{"compound": "AsBa₂N₃", "space_group": "Cmcm", "method": "diffusion Monte Carlo on cohesion (with LDA's fixed nodes, against r2SCAN)", "change in cohesive energy on going from DFT to diffusion QMC [eV/atom]": -0.06}
{"compound": "Al₂O₅Si", "space_group": "Pnnm", "method": "diffusion Monte Carlo on cohesion (with LDA's fixed nodes, against r2SCAN+rVV10)", "change in cohesive energy on going from DFT to diffusion QMC [eV/atom]": -0.10}